Experimentally, unstrained Pt3Co (Cu3Au type, Pm-3m) has an ordered moment of 1.64 μB (for Co, atomically ordered).
Task: estimate the HSE result for Pt3Co in C2/m (biaxially strained by +1.2% in the (001) plane).
Answer: D(E) averaged from about 0.2 eV below to about 0.2 eV above E_F 0.472 states/eV per atom, spin polarisation in the vicinity of the Fermi level -39.86 %, maximum local spin moment 2.482 Bohr magnetons, ΔE vs. the undeformed cell 4.164 meV/atom and avg. in-plane stress (+ = tension) 3.763 GPa

Task: estimate the r²SCAN+rVV10 result for Al3YSe6 in P1.
Answer: crystallographic density D_x 4.13 g/cm3, E_hull (compound itself excluded from the hull) 72 meV/atom and E_coh 4.40 eV/atom

Task: estimate the GGA-PBEsol result for V3Zr3SiAs2 in P-62m.
Answer: elastic stiffness coefficient c13 121.4 GPa, elastic stiffness coefficient c33 246.2 GPa, elastic stiffness coefficient c44 121.2 GPa, maximum local spin moment 0.882 Bohr magnetons, VRH Poisson's ratio 0.268 and longitudinal wave speed c_L in a polycrystal 6.423 km/s

Q: What does r²SCAN give for GaRhCoV in F-43m?
A: The Bader volume averaged over V sites is 9.6 Å3, the Bader volume averaged over Co sites is 12.3 Å3, the Bader volume averaged over Rh sites is 17.6 Å3 and the Bader volume averaged over Ga sites is 12.0 Å3.

Q: What does r²SCAN give for the (100) surface of Zn2GeAs4 in Pnma (ending in As over Zn2GeAs, from the bulk band edges)?
A: The E_vac − E_CBM is 4.4 eV.

Task: estimate the r²SCAN result for Mn17Y2C2 in P1.
Answer: ρλ figure of merit along the worst transport axis 49.9 ×10⁻¹⁶ Ω m² and spin polarization P of the electric current 21 %

Task: estimate the HSE result for Ag3Au2 in I4/mmm (3 GPa).
Answer: lowest zone-centre optic mode frequency (negative when imaginary) 76.94 cm-1

Task: estimate the HSE result for In4IrS in Imma.
Answer: computed bandgap 0.0 eV

Task: estimate the HSE result for ZrLiKS3 in Cmcm.
Answer: net magnetization 0.0 μ_B/atom

Q: What does r²SCAN give for CrSn2O6 in P42/mnm (-1.6% uniaxial strain along [110])?
A: The maximum local spin moment is 2.085 Bohr magnetons, the 50th-percentile optical transition energy is 4.990 eV, the ΔE vs. the undeformed cell is 3.861 meV/atom and the uniaxial tensile stress (negative in compression) is -6.545 GPa.

Q: What does r²SCAN give for TiTl2O3 in Pnma?
A: The effective mass of holes in the c direction is 2.4 mₑ, the a-axis hole effective mass is 2.8 mₑ and the b-axis hole effective mass is 8.1 mₑ.

Task: estimate the r²SCAN with HSE06 band edges result for Al incorporated on the Zn sublattice in GaZnON in Pca2_1 (in equilibrium with the competing phases the host would decompose into).
Answer: formation energy E_f of the defect with charge +1 for a Fermi level at the top of the valence band -1.38 eV and formation energy E_f of the defect with charge 0 for a Fermi level at the top of the valence band 1.27 eV

Task: estimate the r²SCAN with HSE06 band edges result for Co incorporated on the Zr sublattice in wurtsalt ZrZnN2 in P3m1.
Answer: transition level ε(3+/2+) measured down from the CBM 2.99 eV, transition level ε(2+/+) measured from the VBM 0.27 eV, transition level ε(2+/+) measured down from the CBM 2.94 eV, transition level ε(+/0) measured from the VBM 0.53 eV and transition level ε(+/0) measured down from the CBM 2.67 eV

Q: What does r²SCAN give for KZnB3H12 in R3 (remark: without LO-TO splitting)?
A: The highest optical phonon frequency at Γ is 2562 cm-1.

Q: What does r²SCAN give for MoSrBa2O6 in P2_1/c?
A: The linear pressure coefficient of E_g is 3.9 meV/GPa, the computed band gap volume deformation potential is -0.43 eV, the computed direct-gap volume deformation potential a_V is -1.77 eV and the incompressibility K is 111 GPa.

Task: estimate the r²SCAN result for MnNb2 in I4/mcm.
Answer: net magnetization 0.5 μ_B/atom

Q: What does r²SCAN shifted to the HSE06 gap give for ThLi2K2O4 in C2/m?
A: The photon energy hν at the 1 per micron onset of direct absorption is 5.63 eV, the computed absorption onset energy minus bandgap is 0.54 eV, the photon energy hν at the 10 per micron onset of direct absorption is 6.45 eV, the direct-transition absorption coefficient α(589 nm) is 0.00 per μm and the ideal solar cell efficiency for a 0.5 μm thick absorber with direct absorption only is 0.0 %.

Task: estimate the r²SCAN+rVV10 result for C13H15NO5 in P-1.
Answer: energy above hull (E_hull) 191 meV/atom, E_coh 4.88 eV/atom and crystallographic density D_x 1.49 g/cm3

Q: What does r²SCAN+rVV10 give for Sn2Cd2As3P in C2?
A: The incompressibility is 60 GPa.

Q: What does GGA-PBEsol give for Cd5ZnMgTe7 in Cm (2 GPa)?
A: The lowest zone-centre optic mode frequency (negative when imaginary) is 21.46 cm-1.

Task: estimate the r²SCAN with HSE06 band edges result for S on P's site in Ag3Sn2Ge3P6 in I-43m (in the growth that favours it most) (remark: further charges may be stable).
Answer: formation energy E_f of the defect with charge +1 for a Fermi level at the top of the valence band 1.00 eV and formation energy E_f of the defect with charge -1 for a Fermi level at the top of the valence band 1.90 eV

Q: What does r²SCAN+rVV10 give for Np2PaNa3Se6 in C2/m?
A: The magnetisation μ_0M is 0.37 T and the DOS spin polarization at E_F is 100 %.

Task: estimate the HSE result for AuK3O2 in Ibam (at the lattice parameters of K3AgO2).
Answer: computed bandgap 3.4 eV

Task: estimate the r²SCAN result for Pd9NiV2 in P4/mmm.
Answer: V 3d electron count per atom (filled states) 3.7, centroid of the occupied V 3d PDOS (E_F = 0) -2.05 eV, Ni 3d electron count per atom (filled states) 8.6, centroid of the occupied Ni 3d PDOS (E_F = 0) -2.19 eV, Pd 4d electron count per atom (filled states) 9.3 and centroid of the occupied Pd 4d PDOS (E_F = 0) -3.02 eV

Task: estimate the r²SCAN+U result for Ir2CuO6 in P321.
Answer: volume 10 A^3/atom

Task: estimate the r²SCAN result for ZnRu4Ti3 in P4/mmm.
Answer: average Bader charge of Ti 1.45 e, average Bader charge of Ru -1.14 e and average Bader charge of Zn 0.24 e

As measured, Sn (Fd-3m) has a band gap of 0.0 eV (α, 0 K).
Task: estimate the HSE result for alpha-tin in Fd-3m (at the r2SCAN geometry).
Answer: computed bandgap 0.0 eV

Task: estimate the r²SCAN result for Ag7Zr6F31 in R-3 (-0.5% uniaxial strain along [11-20]).
Answer: ΔE vs. the undeformed cell 0.086 meV/atom and uniaxial tensile stress (negative in compression) -0.429 GPa

Q: What does r²SCAN+rVV10 give for Y5SbTe4 in I4/mmm?
A: The L* value is 53, the redness (a*) is 3, the colour coordinate b* is -3 and the C* value in CIELAB color space is 4.

Task: estimate the r²SCAN result for Sn in Ni at 600 K.
Answer: grain boundary segregation free energy -0.734 eV, E_seg,min -1.01 eV and solute relaxation volume 8.63 Å3

Task: estimate the r²SCAN+rVV10 result for Tl4Si2Te5Se in P-1.
Answer: phonon thermal conductivity κ_ph in the direction where it is highest, from the Boltzmann equation with r2SCAN at 300 K 0.29 W/m-K

Q: What does r²SCAN give for Al2GaFe3 (110) in P4/mmm?
A: The work function φ is 4.5 eV.